Simulation summary

According to MS2, barium manganese arsenide (I4/mmm, #139) has a unit cell volume of 224.8 Å³ and a number of atoms in the cell of 10. According to LDA, CaTiPt$_{2}$Sn (I$\bar{4}$m2, #119) has a cell volume of 197.9 Å³ and a number of atoms in the cell of 10. At the PBE+D3 level, Heusler LiPd$_{2}$Ge shows a cell volume of 214.2 Å³ and a number of formula units Z of 4. At the LDA level, SrCuGe (P63/mmc) shows a unit cell volume (Z = 2) of 132.6 Å³ and a volume per atom of 22.09 Å³.